anti-K2NiF4-type OSb2Sr4
functional: r2SCAN
unit-cell volume (14 atoms): 429.1 Å³

Li8Se6Th (R-3)
functional: r2SCAN
unit cell volume (hexagonal axes): 923.4 Å³
number of atoms in the cell: 45

Cd3Hg2Se4Te (Imm2)
functional: Stillinger-Weber (force field)
cell volume: 581.0 Å³
number of atoms in the cell: 20

GeRu2Si (P2_1)
functional: PBEsol
unit cell volume (8 atoms): 107.9 Å³

O3TlY (P-3c1)
functional: r2SCAN
volume of the unit cell: 447.9 Å³
number of formula units Z: 6

MnO6SrTe (P312)
functional: HSE06
unit cell volume (Z = 1): 120.6 Å³

Cd2Hg2SSe3 (Pm)
functional: PBEsol
volume of the unit cell: 220.9 Å³
number of atoms in the cell: 8
volume per atom: 27.61 Å³

As2Ba4O (I4mm)
functional: MACE-MPA-0 (machine-learned potential)
conventional cell volume (Z = 2): 476.2 Å³

BeBi2Sn (P3m1)
functional: r2SCAN+rVV10
unit cell volume (Z = 20): 2270 Å³

GeHg4Mg11Te16 (P1)
functional: HSEsol
unit cell volume (Z = 1): 1054 Å³

pekovite (B2O8Si2Sr)
functional: r2SCAN
unit cell volume: 578.2 Å³
number of formula units Z: 4

S3Sr (Aea2)
functional: rev-vdW-DF2
unit cell volume (Z = 4): 391.2 Å³